Calculated properties

crystal	space group	method	remark	result
rhombohedral Al₄AsSb₃	R3m, #160	r2SCAN	-	unit cell volume (hexagonal axes) 668.2 Å³; number of atoms in the cell 24
Ag2MnGaSe4	Ama2	PBEsol	-	unit cell volume (32 atoms) 774.3 Å³
Cd2Zn4STe4Se	Cm	HSE06	-	unit cell volume (24 atoms) 680.1 Å³
monoclinic Sn₂ZnO₃	P2₁/m, #11	r2SCAN	-	cell volume 213.8 Å³; number of formula units Z 2
Li2Mg4GeAs2	P-3m1	r2SCAN	-	unit-cell volume (Z = 1) 183.6 Å³; volume per atom 20.40 Å³
SnSi3Ge4	I212121	r2SCAN	-	unit-cell volume (32 atoms) 734.1 Å³
tetragonal Bi₂ZnB₂O₇	P4̄2₁m, #113	HSE06+D3	-	volume of the unit cell (24 atoms) 269.5 Å³; volume per atom 11.23 Å³
orthorhombic SrInI₃	Cmcm, #63	r2SCAN+rVV10	-	cell volume (Z = 4) 837.8 Å³
HfTaNbN3	P3m1	MS2	-	volume of the unit cell (Z = 1) 65.64 Å³
orthorhombic Y₃Sc₄AlN₈	Pmmm, #47	r2SCAN+D3(BJ)	-	unit cell volume (Z = 1) 195.1 Å³
orthorhombic Ti₂SnO₆	Imma, #74	r2SCAN+U	-	conventional cell volume (Z = 4) 439.2 Å³
orthorhombic CuAlS₂	Cmmm, #65	r2SCAN	-	cell volume V 309.4 Å³; number of formula units Z 4
trigonal ZrS₂O₆	P3̄m1, #164	HSE06+D3	doubtful: it relaxed to a cell whose proportions differ from the given one's by over 8%	conventional cell volume (9 atoms) 139.8 Å³
tetragonal PrCo₂As₂	I4/mmm, #139	r2SCAN	-	volume of the unit cell (10 atoms) 167.5 Å³
MgLa2O4	Cmce	SevenNet-0+D3(BJ) (machine-learned potential)	-	volume of the unit cell (Z = 4) 384.9 Å³; volume per atom 13.75 Å³
Ga2TeS	P-3m1	PET-OMat-S+D3(BJ) (machine-learned potential)	-	cell volume 204.7 Å³; number of formula units Z 2